First-principles data

| formula | symmetry | theory | remark | magnetic moment [μB/formula unit] |
|---|---|---|---|---|
| cubic LiGeSb | F$\bar{4}$3m | DFT (LDA) | - | 0.00 |
| GdY3O6 | C2 | DFT (r2SCAN) | - | 0.00 |
| rhombohedral MnCN$_{2}$ | R$\bar{3}$m | r2SCAN+rVV10 | - | 0.00 |
| monoclinic Hg$_{4}$SbF$_{5}$ | C2 | r2SCAN+rVV10 | - | 0.00 |
| AlB2-type VB2 | P6/mmm | r2SCAN-L | - | 0.00 |
| monoclinic Zn(HCO$_{2}$)(OH) | Cc | DFT (r2SCAN) | - | 0.00 |
| tetragonal Mn$_{4}$FeCo$_{2}$ | P4/nmm | DFT (r2SCAN) | - | 0.00 |
| tetragonal Ag$_{2}$Co$_{6}$CuIrAl$_{6}$ | I4mm | DFT-PBEsol | another spin order may be lower | 7.67 |
| SnH6C2P2O6 | R-3 | r2SCAN+rVV10 | - | 0.00 |
| monoclinic CoCd$_{2}$O$_{3}$ | Cc | DFT (r2SCAN) | not the ground state | 3.1 |
| rhombohedral ScCuF$_{6}$ | R$\bar{3}$m | DFT-PBEsol | another spin order may be lower | 2.0 |
| cubic Re$_{2}$CoGa | Fm$\bar{3}$m | DFT-PBEsol | another spin order may be lower | 1.16 |
| cubic Eu$_{6}$Co$_{6}$P$_{17}$ | I$\bar{4}$3m | PBE+U | another spin order may be lower | 41.04 |
| hexagonal Co$_{2}$AlCu | P$\bar{6}$m2 | DFT (LDA) | another spin order may be lower | 1.46 |
| trigonal BaCoO$_{2}$ | P3$_{1}$21 | DFT (r2SCAN) | - | 0.00 |
| AlB2-type CrB$_{2}$ | - | BLYP | not the ground state | 1.41 |
| hexagonal CeGa$_{2}$ | P6/mmm | vdW-DF2 | - | 0.79 |
| rhombohedral GaAlS$_{3}$ | R$\bar{3}$m | r2SCAN+D4 | - | 0.00 |
| tetragonal CaMn$_{2}$Ga$_{2}$ | I4/mmm | vdW-DF2 | another spin order may be lower | 5.45 |
| hexagonal Sc$_{3}$TaN$_{4}$ | P6$_{3}$/mmc | DFT (r2SCAN) | - | 0.00 |
| orthorhombic Al$_{2}$O$_{2}$ClF | Pmmn | r2SCAN+rVV10 | - | 0.00 |
| NpPuO6Br2 | C2/m | r2SCAN+U | - | 0.17 |
| monoclinic Pb$_{3}$FeTa$_{2}$O$_{9}$ | Cm | DFT (r2SCAN) | another spin order may be lower | 4.00 |
| cubic MnAu | Pm$\bar{3}$m | DFT (r2SCAN) | not the ground state | 4.32 |
| TlSr2Cu2AmO7 | Pmm2 | DFT (r2SCAN) | - | 0.00 |
| orthorhombic LaZr$_{2}$Sn | Cmcm | DFT (r2SCAN) | - | 0.5 |
| Ni5Al6 | Immm | DFT (r2SCAN) | - | 0.00 |
| cubic GdCu$_{2}$In | Fm$\bar{3}$m | AM05 | other calculations of this phase find no net moment | 7.08 |
| ScHf2O6 | P-62m | DFT (r2SCAN) | - | 1.00 |
| tetragonal Fe$_{2}$Ni$_{3}$Zn | P4/mmm | DFT-PBE | - | 6.51 |
| orthorhombic MgCd$_{2}$O$_{3}$ | Immm | DFT (r2SCAN) | - | 0.00 |
| rhombohedral Cd$_{3}$Sb$_{4}$O$_{12}$F$_{2}$ | R$\bar{3}$m | DFT (r2SCAN) | - | 0.00 |